Y3Rh2In (P4/mmm) / DFT (r2SCAN) (remark: metallic, and in good metals electrons carry most of the heat) / electronic thermal conductivity at 300 K from the Wiedemann–Franz law (PBEsol) 35 W m-1 K-1 / ratio of bulk to shear moduli (K/G) 2.87 / longitudinal sound velocity 4.20 km s⁻¹ / v_t 2.05 km s⁻¹ / v_m 2.30 km s⁻¹ / Debye characteristic temperature 244 K / glass limit of κ_lat 0.58 W m-1 K-1
Nb3Pd (321) surface (Pm-3n) / DFT (r2SCAN) / surface energy σ 2.48 J m⁻²
CuPt4 (I4/m) / DFT-PBEsol / cell volume per atom 14.4 A^3/atom
C6H15ClN2O (P21) / hybrid DFT (HSE06) / theoretical minimum direct band gap 6.02 eV / theoretical fundamental gap including spin–orbit effects 6.01 eV
Pm-3m YZn(110) on I-42d AgAlTe2(110) / r²SCAN+rVV10 with HSE06 band edges (remark: this method failed a lab check: a barrier's change between two metals on one substrate) / n-type barrier height 0.75 eV / p-type barrier height 1.21 eV
Sr3RhCu (P21/m) / DFT (r2SCAN) / density of states at the Fermi energy 0.38 per eV per atom
Sn2IF3 (Cmcm), negative charge carriers (e⁻) / HSE06 with spin–orbit coupling / maximum power factor divided by relaxation time at 300 K 18 ×10¹⁰ W/(m K² s) / maximum power factor divided by relaxation time at 600 K 49 ×10¹⁰ W/(m K² s) / maximum power factor divided by relaxation time at 900 K 75 ×10¹⁰ W/(m K² s)
RhPd2Sb6 (P-31m) / DFT (r2SCAN) / width of the hyperbolic region 0.00 eV / average interband ε₂ between 800 and 2500 nm 36